First-principles data

[r2SCAN+rVV10] YZrSb2 in R-3m: dNN(Zr–Sb) = 2.94 angstrom, dNN(Y–Sb) = 3.05 angstrom
[HSE06] nickelaustinite (AsCaHNiO5): max abs(m) in Ni atomic spheres = 1.70 μ_B
[r2SCAN+U] Cl2LaO2U in P4mm, #99: La-projected ⟨ωph⟩ = 137 cm⁻¹, U-projected ⟨ωph⟩ = 100 cm⁻¹, O-projected ⟨ωph⟩ = 365 cm⁻¹, Cl-projected ⟨ωph⟩ = 158 cm⁻¹
[r2SCAN] Ag9InSn2 in P-6m2, #187, (0001)-plane biaxial strain: +1.5%: cell volume per atom = 19.6 Å^3/atom
[HSE06] RbAu3Si in R3m, +1.5% biaxial strain in the (11-20) plane, other dimensions held: minimum optical phonon frequency ω_min at the Γ point (imaginary modes negative) = 43.46 cm⁻¹
[PBEsol+D3(BJ)] La3AgO6 in P2/m, on the lattice of La3CuO6: calculated band gap Eg = 1.24 eV
[r2SCAN+U] Fe2O8Sr3 in R-3m, #166: calculated smallest valence-to-conduction band separation at the same k-point = 0.50 eV
[HSE06] SbTe2Y3 in Immm, #71: calculated band gap Eg = 0.00 eV
[r2SCAN+U] Mg3Ni3O8Pd in R-3m, #166: cell volume per atom = 9.9 Å^3/atom
[r2SCAN] Au2SbSc5 in I4/mcm, #140: Sc 3d contribution to N(EF) in states per eV per Sc atom = 1.05, Au 5d contribution to N(EF) in states per eV per Au atom = 0.087, Sb 5s contribution to N(EF) in states per eV per Sb atom = 0.013, Sb 5p contribution to N(EF) in states per eV per Sb atom = 0.15
[r2SCAN] AlPt2Ta in P4/mmm, #123: unscreened plasma energy of the conduction electrons = 5.92 eV, lowest unscreened intraband plasma energy over electric-field directions = 5.56 eV, lowest plasmon excitation energy = 21.60 eV, quasi-static Q_LSPR (−ε1/ε2) at 633 nm = 0.35, absorptance averaged over the solar spectrum in the opaque limit = 39 %, T_lum (film thickness 10 nm) = 35 %
[HSE06] ordoñezite (O6Sb2Zn), Zn_i center (remark: further charges may be stable): (+2/+1) level relative to the valence band maximum = 2.67 eV, (+2/+1) level's depth below the conduction band minimum = 0.10 eV, (+1/0) level relative to the valence band maximum = 2.74 eV, (+1/0) level's depth below the conduction band minimum = 0.03 eV